Calculated properties

| compound | symmetry | case | functional | remark | result | experiment |
|---|---|---|---|---|---|---|
| Ba3O9W2 | R-3c, rhombohedral | holes | r²SCAN + SOC | The holes are so heavy that they may hop rather than move in bands, which the calculation assumes | S (600 K, doping 1e+18 cm⁻³) 744 μV/K; S (600 K, doping 1e+19 cm⁻³) 546 μV/K; S (600 K, doping 1e+20 cm⁻³) 347 μV/K; S (600 K, doping 1e+21 cm⁻³) 151 μV/K | - |
| AlCuS4Sn | Imma, orthorhombic | (110) facet | r²SCAN+rVV10 | - | E_surf 0.67 J m⁻² | - |
| Co2SbSc | Fm-3m, cubic | - | DFT (r2SCAN) | - | lightness (L*) 79; colour parameter a* -4; b* 8; metric chroma C*_ab 9 | - |
| As2SSe2 | R3m, rhombohedral | - | r²SCAN and r²SCAN+rVV10 | has imaginary modes | ε_∞ 24.6; refractive index n 4.96; birefringence Δn 1.923; R (below E_g) 0.441; electronic part of the polarisability (α_el) 23.5 Å³ per formula unit; maximum polar-mode LO frequency ω_LO 300 cm⁻¹ | As2SSe2 (amorphous): refractive index = 2.7 (at 1550 nm) |